## La$_2$AgPbSb$_4$ (P-4m2)
GGA-PBE results
volume of the conventional unit cell (Z = 1): 233.5 Å³

## LuH$_3$O$_3$ (P6$_3$)
SevenNet-0 (machine-learned potential) results
remark: doubtful
volume of the conventional unit cell: 116.1 Å³
number of atoms in the cell: 14

## normal spinel MgIn$_2$S$_4$
r²SCAN results
volume of the conventional unit cell: 1258 Å³
number of atoms in the cell: 56

## Sc10Ge6N (P-31m)
r²SCAN results
volume of the conventional unit cell: 318.8 Å³
number of atoms in the cell: 17